Calculated properties

Compound & Method & Remark & Phonon thermal conductivity at room temperature [W/mK] \\
\hline
Co$_{0.65}$Ni$_{0.2}$P$_{0.15}$ glass & r2SCAN meta-GGA & a learned potential made the glass; some cells are partly ordered; this method failed its lab check & 0.90 \\
amorphous Fe29Co28B26P17 & r2SCAN meta-GGA & a learned potential made the glass; this method failed its lab check & 0.77 \\
Co$_{0.49}$Ni$_{0.35}$B$_{0.16}$ glass & r2SCAN meta-GGA & a learned potential made the glass; some cells are partly ordered; this method failed its lab check & 0.97 \\
amorphous Fe63Ni23Nb14 & r2SCAN meta-GGA & a learned potential made the glass; some cells are partly ordered; this method failed its lab check & 0.88 \\